Simulation summary

When Ca3Pd3Sn [Cmcm] is calculated with r2SCAN, the average volume of calcium atoms by Bader partitioning is 14.8 Å3, the average volume of palladium atoms by Bader partitioning is 29.5 Å3 and the average volume of tin atoms by Bader partitioning is 30.0 Å3.
We ran r2SCAN+rVV10 on Ba3Li4Sb4 [Immm, No. 71] and found that its average volume of lithium atoms by Bader partitioning is 4.2 Å3, its average volume of barium atoms by Bader partitioning is 29.0 Å3 and its average volume of antimony atoms by Bader partitioning is 52.6 Å3.
When ordered AgI0.25Br0.75 [I-42m, No. 121] is calculated with r2SCAN+rVV10, the average volume of silver atoms by Bader partitioning is 25.0 Å3, the average volume of iodine atoms by Bader partitioning is 43.1 Å3 and the average volume of bromine atoms by Bader partitioning is 34.5 Å3.
We ran r2SCAN+rVV10 on C11H8Cl2CuN2O [P-1] and found that its average volume of nitrogen atoms by Bader partitioning is 12.1 Å3, its average volume of hydrogen atoms by Bader partitioning is 5.9 Å3, its average volume of copper atoms by Bader partitioning is 10.7 Å3, its average volume of carbon atoms by Bader partitioning is 10.0 Å3, its average volume of oxygen atoms by Bader partitioning is 18.6 Å3 and its average volume of chlorine atoms by Bader partitioning is 29.0 Å3.
When ZnCu3Ca2Ge4 [P-4m2, No. 115] is calculated with r2SCAN, the average volume of calcium atoms by Bader partitioning is 13.7 Å3, the average volume of copper atoms by Bader partitioning is 16.0 Å3, the average volume of zinc atoms by Bader partitioning is 15.3 Å3 and the average volume of germanium atoms by Bader partitioning is 21.3 Å3.
When Lu2Ge2O7 (lutetium pyrogermanate) [C2/m, No. 12] is calculated with r2SCAN, the average volume of lutetium atoms by Bader partitioning is 12.6 Å3, the average volume of germanium atoms by Bader partitioning is 7.3 Å3 and the average volume of oxygen atoms by Bader partitioning is 15.6 Å3.
We ran r2SCAN+rVV10 on AuSrBa [C2/m, No. 12] and found that its average volume of barium atoms by Bader partitioning is 41.7 Å3, its average volume of strontium atoms by Bader partitioning is 42.5 Å3 and its average volume of gold atoms by Bader partitioning is 51.0 Å3.
We ran r2SCAN on InLa2F2 [I4/mmm, No. 139] and found that its average volume of lanthanum atoms by Bader partitioning is 23.0 Å3, its average volume of indium atoms by Bader partitioning is 41.3 Å3 and its average volume of fluorine atoms by Bader partitioning is 12.9 Å3.
When CsGd(SO4)2 (cesium gadolinium sulfate) [R32, No. 155] is calculated with r2SCAN, the average volume of cesium atoms by Bader partitioning is 37.0 Å3, the average volume of gadolinium atoms by Bader partitioning is 15.4 Å3, the average volume of sulfur atoms by Bader partitioning is 3.5 Å3 and the average volume of oxygen atoms by Bader partitioning is 17.5 Å3.
We ran r2SCAN on AlGaAu2Ba [P4/nmm, No. 129] and found that its average volume of barium atoms by Bader partitioning is 25.2 Å3, its average volume of gold atoms by Bader partitioning is 30.2 Å3, its average volume of gallium atoms by Bader partitioning is 18.1 Å3 and its average volume of aluminum atoms by Bader partitioning is 10.3 Å3.
We ran r2SCAN on Ta2AuAgS4 [P-3m1, No. 164] and found that its average volume of silver atoms by Bader partitioning is 22.3 Å3, its average volume of gold atoms by Bader partitioning is 23.1 Å3, its average volume of tantalum atoms by Bader partitioning is 13.2 Å3 and its average volume of sulfur atoms by Bader partitioning is 19.5 Å3.
We ran r2SCAN on La8IrPd2 [C2/m] and found that its average volume of lanthanum atoms by Bader partitioning is 32.8 Å3, its average volume of iridium atoms by Bader partitioning is 33.5 Å3 and its average volume of palladium atoms by Bader partitioning is 33.0 Å3.
When RhLa4Si [C2/c, No. 15] is calculated with r2SCAN, the average volume of lanthanum atoms by Bader partitioning is 28.6 Å3, the average volume of rhodium atoms by Bader partitioning is 25.9 Å3 and the average volume of silicon atoms by Bader partitioning is 33.9 Å3.
When Zn3IrNi4 [Pmma, No. 51] is calculated with r2SCAN, the average volume of nickel atoms by Bader partitioning is 11.3 Å3, the average volume of iridium atoms by Bader partitioning is 17.0 Å3 and the average volume of zinc atoms by Bader partitioning is 10.9 Å3.
We ran r2SCAN+rVV10 on ordered Hg1.5Cd1.5SbBr3 [P-3m1, No. 164] and found that its average volume of mercury atoms by Bader partitioning is 29.5 Å3, its average volume of cadmium atoms by Bader partitioning is 21.2 Å3, its average volume of antimony atoms by Bader partitioning is 32.4 Å3 and its average volume of bromine atoms by Bader partitioning is 35.7 Å3.
When Ag4SeF3 [I4/mmm, No. 139] is calculated with r2SCAN, the average volume of silver atoms by Bader partitioning is 17.8 Å3, the average volume of selenium atoms by Bader partitioning is 21.8 Å3 and the average volume of fluorine atoms by Bader partitioning is 12.1 Å3.